Computed values

Formula & Symmetry & System & Functional & Remark & Result \\
\hline
Ni3Sn-type Ni$_{3}$In & - & (0001) in-plane biaxial strain of +4.5% & r2SCAN & - & electronic DOS in a window of about ±0.2 eV centered on the Fermi energy 0.802 states/eV per atom; near-E$_{F}$ spin polarization -46.77 %; maximum local spin moment 0.313 μB \\
Ti$_{2}$TaNbC$_{4}$ (titanium tantalum niobium carbide) & P4mm, tetragonal & (110)-oriented surface, 8.8 Å thick film & r2SCAN & - & electronic DOS in a window of about ±0.2 eV centered on the Fermi energy 0.201 states/eV per atom \\
HfZrInN & P-3m1 & - & HSE06 & - & electronic DOS in a window of about ±0.2 eV centered on the Fermi energy 0.315 states/eV per atom \\
IrRhZnGa intermetallic & F$\bar{4}$3m, cubic & biaxially strained by +3% in the (110) plane, cell otherwise fixed & HSE06 & - & electronic DOS in a window of about ±0.2 eV centered on the Fermi energy 0.209 states/eV per atom; average band velocity magnitude at E$_{F}$ 10.95 10⁵ m/s; strain energy 35.79 meV/atom; mean in-plane stress (negative in compression) 13.04 GPa \\
ErCuO$_{3}$ (erbium copper oxide) & R$\bar{3}$c, rhombohedral & - & OFR2 & not the ground state & electronic DOS in a window of about ±0.2 eV centered on the Fermi energy 0.242 states/eV per atom; near-E$_{F}$ spin polarization -2.45 %; maximum local spin moment 2.852 μB \\
Ca2CuNi2 & Immm & - & r2SCAN & - & electronic DOS in a window of about ±0.2 eV centered on the Fermi energy 0.477 states/eV per atom; Drude plasma energy ħω_p averaged over directions 3.857 eV; ρ × λ (directional average) 16.67 10⁻¹⁶ Ω m² \\
HfPtSe3Te & Cm & at 1.5 GPa & r²SCAN+rVV10 & - & electronic DOS in a window of about ±0.2 eV centered on the Fermi energy 0.203 states/eV per atom \\
RhBi$_{4}$ intermetallic & P4/nbm, tetragonal & (110)-oriented surface, 6.6 Å thick film & HSE06 & - & electronic DOS in a window of about ±0.2 eV centered on the Fermi energy 0.313 states/eV per atom \\
MgNi2Zn3Si2 & P3m1 & - & PBEsol & - & electronic DOS in a window of about ±0.2 eV centered on the Fermi energy 0.317 states/eV per atom \\
YHfPt4Ga2 & P-6m2 & (11-20) surface, 6.4 Å film & r2SCAN & - & electronic DOS in a window of about ±0.2 eV centered on the Fermi energy 0.588 states/eV per atom \\
Fe$_{2}$Pd$_{3}$Pt$_{2}$Ni intermetallic & Amm2, orthorhombic & -4.5% [010] uniaxial strain & PBEsol & - & electronic DOS in a window of about ±0.2 eV centered on the Fermi energy 1.013 states/eV per atom; near-E$_{F}$ spin polarization -35.27 %; maximum local spin moment 2.879 μB; uniaxial normal stress (compression negative) -15.64 GPa \\
TiMoAl intermetallic & P6$_{3}$/mmc, hexagonal & - & MS2 & - & electronic DOS in a window of about ±0.2 eV centered on the Fermi energy 0.529 states/eV per atom \\
La$_{6}$AgIn$_{5}$ intermetallic & Cmmm, orthorhombic & (010)-oriented surface, 8.2 Å thick film & PBEsol & - & electronic DOS in a window of about ±0.2 eV centered on the Fermi energy 1.249 states/eV per atom \\
Ga$_{4}$PSb$_{3}$ & Cm, monoclinic & (001) in-plane biaxial strain of -0.8% & PBEsol & - & electronic DOS in a window of about ±0.2 eV centered on the Fermi energy 0.038 states/eV per atom; strain energy 1.132 meV/atom; mean in-plane stress (negative in compression) -0.876 GPa \\
TiTaSb (titanium tantalum antimonide) & I4/mmm, tetragonal & (001)-oriented surface, 14.3 Å thick film & r²SCAN+SOC & - & electronic DOS in a window of about ±0.2 eV centered on the Fermi energy 0.701 states/eV per atom \\
ScAuGa intermetallic & P$\bar{6}$2m, hexagonal & - & LDA & - & electronic DOS in a window of about ±0.2 eV centered on the Fermi energy 0.288 states/eV per atom \\